Calculated properties

| Formula | Space group | Theory | Remark | Result |
|---|---|---|---|---|
| AgGaSeS | No. 9 | r²SCAN shifted to the HSE06 gap | - | theoretical absorption edge offset above Eg 0.14 eV; threshold energy for direct absorption of 10 per micrometer 3.10 eV; α_direct at λ = 589 nm 1.7 per μm; ideal solar cell efficiency for a 0.5 μm thick absorber with direct absorption only 22.5 % |
| PbHoCuSe3 | Pnma | r²SCAN shifted to the HSE06 gap | 4f levels left out | theoretical absorption edge offset above Eg 0.15 eV; threshold energy for direct absorption of 10 per micrometer 2.69 eV; α_direct at λ = 589 nm 0.00 per μm; ideal solar cell efficiency for a 0.5 μm thick absorber with direct absorption only 16.7 % |
| EuWO4 | No. 88 | r²SCAN shifted to the HSE06 gap | - | theoretical absorption edge offset above Eg 0.07 eV; threshold energy for direct absorption of 10 per micrometer 1.82 eV; α_direct at λ = 589 nm 33 per μm; ideal solar cell efficiency for a 0.5 μm thick absorber with direct absorption only 25.1 % |
| KCrVCl6 | P-31c | r²SCAN+U+rVV10 shifted to the HSE06 gap | - | theoretical absorption edge offset above Eg 0.00 eV; threshold energy for direct absorption of 10 per micrometer 2.07 eV; α_direct at λ = 589 nm 18 per μm; ideal solar cell efficiency for a 0.5 μm thick absorber with direct absorption only 8.7 % |
| RbK2UTe4 | P2/m | r²SCAN+rVV10 shifted to the HSE06 gap | - | theoretical absorption edge offset above Eg 0.14 eV; threshold energy for direct absorption of 10 per micrometer 1.66 eV; α_direct at λ = 589 nm 18 per μm; ideal solar cell efficiency for a 0.5 μm thick absorber with direct absorption only 27.5 % |
| AsI3F6 | No. 2 | r²SCAN+rVV10 shifted to the HSE06 gap | - | theoretical absorption edge offset above Eg 0.09 eV; α_direct at λ = 589 nm 0.00 per μm; ideal solar cell efficiency for a 0.5 μm thick absorber with direct absorption only 13.5 % |
| SrVO3 | P4/mbm | r²SCAN+U shifted to the HSE06 gap | - | theoretical absorption edge offset above Eg 1.19 eV; threshold energy for direct absorption of 10 per micrometer 2.73 eV; α_direct at λ = 589 nm 0.050 per μm; ideal solar cell efficiency for a 0.5 μm thick absorber with direct absorption only 6.0 % |
| Mg2SnGeP4 | No. 82 | r²SCAN shifted to the HSE06 gap | - | theoretical absorption edge offset above Eg 0.22 eV; threshold energy for direct absorption of 10 per micrometer 2.85 eV; α_direct at λ = 589 nm 0.00 per μm; ideal solar cell efficiency for a 0.5 μm thick absorber with direct absorption only 12.1 % |
| PuSI | No. 59 | r²SCAN+rVV10 shifted to the HSE06 gap | - | theoretical absorption edge offset above Eg 0.69 eV; threshold energy for direct absorption of 10 per micrometer 2.41 eV; α_direct at λ = 589 nm 0.023 per μm; ideal solar cell efficiency for a 0.5 μm thick absorber with direct absorption only 10.6 % |
| MgNb3O8 | No. 8 | r²SCAN shifted to the HSE06 gap | - | theoretical absorption edge offset above Eg 0.10 eV; threshold energy for direct absorption of 10 per micrometer 0.81 eV; ideal solar cell efficiency for a 0.5 μm thick absorber with direct absorption only 21.1 % |
| PtVO4 | No. 109 | r²SCAN shifted to the HSE06 gap | - | theoretical absorption edge offset above Eg 0.39 eV; threshold energy for direct absorption of 10 per micrometer 2.77 eV; α_direct at λ = 589 nm 0.00 per μm; ideal solar cell efficiency for a 0.5 μm thick absorber with direct absorption only 11.1 % |
| Fe5(PO4)2(P2O7)2 | No. 4 | r²SCAN+U shifted to the HSE06 gap | - | theoretical absorption edge offset above Eg 0.44 eV; threshold energy for direct absorption of 10 per micrometer 3.53 eV; α_direct at λ = 589 nm 0.049 per μm; ideal solar cell efficiency for a 0.5 μm thick absorber with direct absorption only 8.9 % |
| Li2PuSe3 | C2/m | r²SCAN shifted to the HSE06 gap | - | theoretical absorption edge offset above Eg 0.20 eV; threshold energy for direct absorption of 10 per micrometer 1.63 eV; α_direct at λ = 589 nm 19 per μm; ideal solar cell efficiency for a 0.5 μm thick absorber with direct absorption only 27.6 % |
| FrRb2Au3Sb2 | No. 166 | r²SCAN+rVV10 shifted to the HSE06 gap | - | theoretical absorption edge offset above Eg 0.27 eV; threshold energy for direct absorption of 10 per micrometer 2.23 eV; α_direct at λ = 589 nm 4.2 per μm; ideal solar cell efficiency for a 0.5 μm thick absorber with direct absorption only 23.3 % |
| BaCu2SiS4 | No. 23 | r²SCAN shifted to the HSE06 gap | - | theoretical absorption edge offset above Eg 0.75 eV; threshold energy for direct absorption of 10 per micrometer 3.54 eV; α_direct at λ = 589 nm 0.00 per μm; ideal solar cell efficiency for a 0.5 μm thick absorber with direct absorption only 9.4 % |
| Cr3SeI4Cl3 | No. 156 | r²SCAN+U+rVV10 shifted to the HSE06 gap | - | theoretical absorption edge offset above Eg 0.29 eV; threshold energy for direct absorption of 10 per micrometer 2.34 eV; α_direct at λ = 589 nm 4.1 per μm; ideal solar cell efficiency for a 0.5 μm thick absorber with direct absorption only 19.1 % |